rocksalt HfN [Fm-3m, No. 225] by PBE → unit cell volume 93.83 Å³, number of atoms in the cell 8, volume per atom 11.73 Å³
ZrTiCo2Si2 [Imma, No. 74] by OFR2 → unit cell volume 333.7 Å³, number of formula units Z 4
ZrTiTe6 [Pm, No. 6] by LDA → unit cell volume 216.4 Å³, number of formula units Z 1
beta′-TiNi2Al by PET-OMAD-S (machine-learned potential) → unit cell volume (16 atoms) 198.0 Å³
VFePt2 [P4/mmm, No. 123] by PBE → unit cell volume 56.56 Å³, number of formula units Z 1
Ba3Pd2Au4 [C2/m] by r²SCAN → unit cell volume 497.7 Å³, number of atoms in the cell 18
half-Heusler TiPdGe by HSE06 → unit cell volume (Z = 4) 205.6 Å³
Cs2Sn2Sb2Te [C2/m, No. 12] by r2SCAN+rVV10 → unit cell volume (Z = 2) 611.9 Å³